Q: What does DFT (r2SCAN) give for Au3 Ge1 in Pmm2, orthorhombic?
A: The Fermi-level density of states is 0.35 per eV per atom.

Q: What does DFT (r2SCAN) give for Co1 Si1 Zr4 in P4/mcc, tetragonal?
A: The Fermi-level density of states is 0.89 per eV per atom.

Task: estimate the r²SCAN+rVV10 result for LiLaSb2 in P4/nmm.
Answer: Fermi-level density of states 0.20 per eV per atom

Task: estimate the DFT (r2SCAN) result for Ba2 Ge3 Mg1 Zn4 in P-4m2, tetragonal.
Answer: Fermi-level density of states 0.28 per eV per atom

Task: estimate the DFT (r2SCAN) result for Ge4 Pr1 Rh6 in P-6m2, hexagonal.
Answer: Fermi-level density of states 0.35 per eV per atom

Q: What does DFT (r2SCAN) give for Sr4AgIn12 in Im-3m?
A: The Fermi-level density of states is 0.48 per eV per atom.

Q: What does DFT (r2SCAN) give for Ga2 Sn3 Y3 in Cmcm, orthorhombic?
A: The Fermi-level density of states is 0.29 per eV per atom.

Q: What does DFT (r2SCAN) give for B1 Ba2 Pt6 Zn1 in R-3m, rhombohedral?
A: The Fermi-level density of states is 0.37 per eV per atom.

Task: estimate the DFT (r2SCAN) result for Ag2 Sr3 Zn4 in C2/m, monoclinic.
Answer: Fermi-level density of states 0.66 per eV per atom

Q: What does DFT (r2SCAN) give for Fe15 Ir1 in Pm-3m, cubic?
A: The Fermi-level density of states is 0.73 per eV per atom.

Task: estimate the DFT (r2SCAN) result for CaCoPdSi2 in I-4m2.
Answer: Fermi-level density of states 0.39 per eV per atom

Task: estimate the r²SCAN+rVV10 result for Bi2 La4 Ni1 in I4/mmm, tetragonal.
Answer: Fermi-level density of states 0.84 per eV per atom

Q: What does DFT (r2SCAN) give for Mn3 Ti1 in C2/m, monoclinic?
A: The Fermi-level density of states is 0.60 per eV per atom.

Q: What does DFT (r2SCAN) give for VCo3 in Pm-3m?
A: The Fermi-level density of states is 0.66 per eV per atom.

Q: What does DFT (r2SCAN) give for Ir1 Ru4 V5 in P4/mmm, tetragonal?
A: The Fermi-level density of states is 0.90 per eV per atom.

Q: What does DFT (r2SCAN) give for ScAu8Al2 in C2/m?
A: The Fermi-level density of states is 0.26 per eV per atom.

Task: estimate the r²SCAN+rVV10 result for Ca3 Cu2 Ge2 P4 in P-3m1, trigonal.
Answer: Fermi-level density of states 0.086 per eV per atom

Q: What does DFT (r2SCAN) give for Ba1 Cu1 Pt1 in P-6m2, hexagonal?
A: The Fermi-level density of states is 0.35 per eV per atom.

Task: estimate the DFT (r2SCAN) result for Ag2 Ba3 Sn9 in Immm, orthorhombic.
Answer: Fermi-level density of states 0.24 per eV per atom

Q: What does r²SCAN+rVV10 give for Br6 Li1 Pd1 Rb2 in R-3m, rhombohedral?
A: The Fermi-level density of states is 0.21 per eV per atom.

Q: What does r²SCAN+rVV10 give for Pd2 Pt1 Te6 in C2/m, monoclinic?
A: The Fermi-level density of states is 0.37 per eV per atom.

Task: estimate the r²SCAN+rVV10 result for Au1 Ba2 Se5 Sn1 in Cmc2_1, orthorhombic.
Answer: Fermi-level density of states 0.22 per eV per atom

Q: What does DFT (r2SCAN) give for Pd1 Sc2 Si3 in P6/mmm, hexagonal?
A: The Fermi-level density of states is 0.46 per eV per atom.

Q: What does DFT (r2SCAN) give for Pt9 Sc1 Ti2 in P4/mmm, tetragonal?
A: The Fermi-level density of states is 0.31 per eV per atom.

Q: What does DFT (r2SCAN) give for La3NiIn in C2/m?
A: The Fermi-level density of states is 0.74 per eV per atom.

Q: What does DFT (r2SCAN) give for Ag1 Au4 Ti1 in Pmmm, orthorhombic?
A: The Fermi-level density of states is 0.50 per eV per atom.

Task: estimate the DFT (r2SCAN) result for Sc3ZnO in P63/m.
Answer: Fermi-level density of states 0.29 per eV per atom

Task: estimate the DFT (r2SCAN) result for Ru5 Ti4 Zn1 in P4/mmm, tetragonal.
Answer: Fermi-level density of states 0.42 per eV per atom

Task: estimate the DFT (r2SCAN) result for Ga2 Pt2 Ti3 in C2/m, monoclinic.
Answer: Fermi-level density of states 0.39 per eV per atom

Q: What does DFT (r2SCAN) give for F12 K4 Na1 Zn3 in Im-3m, cubic?
A: The Fermi-level density of states is 0.31 per eV per atom.

Task: estimate the DFT (r2SCAN) result for Fe5 Pt1 in Cmmm, orthorhombic.
Answer: Fermi-level density of states 0.46 per eV per atom

Q: What does DFT (r2SCAN) give for Hf1 Mg2 N6 Ta3 in C2/m, monoclinic?
A: The Fermi-level density of states is 0.25 per eV per atom.